First-principles data

compound, space group, functional, calculated Eg (with SOC) [eV]
Ca2Au6Ga, "P-3m1, trigonal", r²SCAN, 0.00
Cs3RbK4Br8, R-3m, HSE06, 5.36
HfTiC, "Pmmn, orthorhombic", r²SCAN, 0.00
LaIrCl, P-3m1, HSE06, 0.00